Simulation summary

monoclinic InGaS3 (indium gallium sulfide) [#12] by r²SCAN+rVV10 => intralayer electron effective mass 0.25 m0, me* (DOS) 0.24 m0, effective DOS Nc (T = 300 K) 2.9e+18 per cm³, energy offset of the second conduction band from the first 0.59 eV, hole mass 1.8 m0, hole mass mh along the layers 1.5 m0
Pu2H2IBr3 [P3m1] by r²SCAN+rVV10 => max. atomic-sphere spin moment ms 4.35 Bohr magnetons
trigonal HfTaGaC (hafnium tantalum gallium carbide) [#164] by MACE-MPA-0 (machine-learned potential) (remark: without LO-TO splitting) => highest phonon wavenumber at q = 0 (without LO–TO splitting) 522 cm-1
trigonal MgPdF6 (magnesium palladium fluoride) [#163], CB electrons by HSE06 + spin-orbit coupling => S at carrier concentration 1e+18 cm⁻³ and T = 300 K -750 μV/K, S at carrier concentration 1e+19 cm⁻³ and T = 300 K -552 μV/K, S at carrier concentration 1e+20 cm⁻³ and T = 300 K -354 μV/K, S at carrier concentration 1e+21 cm⁻³ and T = 300 K -165 μV/K
orthorhombic Cl (chlorine) [#64] by r²SCAN+D3(BJ) => energy relative to the P21/c phase -10.97 meV atom⁻¹
Rb2In2B2P4O16(OH)2 [P-1] by r²SCAN => shear modulus 32.2 GPa, Young's modulus 82.5 GPa, Poisson's ratio ν 0.28, mass density 3.72 g/cc, bulk modulus 60.1 GPa, A^U 1.0
Sn(100) on a Zr-terminated ZrB2(0001) substrate by r²SCAN+rVV10 => interface separation energy 3.26 J/m2, min(W_sep, 2γ_metal) 1.19 J/m2, wetting angle 0 degrees, interface spacing 2.47 Å
orthorhombic PtGeO3 [#62], ISPIN = 1 by r²SCAN+U => calculated lowest direct bandgap 1.26 eV
Bi3CrO7 [C2221] by r²SCAN+U => stiffness coefficient c44 76.3 GPa, stiffness coefficient c55 65.3 GPa, stiffness coefficient c66 54.9 GPa
a-Al2O3-HfO2-ZrO2 (36.4 mol% ZrO2 and 21.2 mol% Al2O3, balance HfO2) by r²SCAN+rVV10 (remark: a learned potential made the glass) => harmonic lattice specific heat CV at 100 K 0.146 J/(g K), harmonic lattice specific heat CV at 150 K 0.231 J/(g K), harmonic lattice specific heat CV at 200 K 0.301 J/(g K), harmonic lattice specific heat CV at 250 K 0.355 J/(g K), harmonic lattice specific heat CV at 300 K 0.396 J/(g K), harmonic lattice specific heat CV at 400 K 0.449 J/(g K)
orthorhombic Ho5NiSb2 (holmium nickel antimonide) [#62], 121Sb Mössbauer spectrum by r²SCAN+rVV10 => Sb isomer shift δ (vs. InSb) 1.82 mm/s, Sb quadrupole coupling constant 2.44 mm/s, Vzz(Sb) -5.57 ×10²¹ V/m², EFG asymmetry (Sb) 0.74
tetragonal DyPS4 [#142], fluorine incorporated on the sulfur sublattice, 32g position, fractional coordinates 0.09, 0.11, 0.0, growth environment where the defect forms most readily by r²SCAN with HSE06 band edges => defect formation energy ΔHD,q (q = +1, EF = EV) -0.24 eV, defect formation energy ΔHD,q (q = 0, EF = EV) 1.67 eV, defect formation energy ΔHD,q (q = -1, EF = EV) 3.17 eV
tetragonal intermetallic PtAu2Zn [#123] by r²SCAN => ρλ along the worst axis 35.2 ×10⁻¹⁶ Ω m²
orthorhombic TlCuHfSe3 (thallium copper hafnium selenide) [#63] by r²SCAN => electron polaron coupling constant α 1.76, electron-polaron binding energy Eb 31 meV, conduction-band polaron mass 0.85 m0, dimensionless Fröhlich hole–phonon coupling constant 1.74, hole polaron stabilization energy 30 meV, polaron-renormalised hole mass 0.77 m0
rhombohedral AuSn2As (gold tin arsenide) [#166] by r²SCAN => intensity reflection coefficient at 450 nm 79 %, intensity reflection coefficient at 550 nm 78 %, intensity reflection coefficient at 633 nm 77 %, intensity reflection coefficient at 650 nm 78 %
monoclinic Na2ScNpS4 (sodium scandium neptunium sulfide) [#10] by r²SCAN => me* 0.58 m0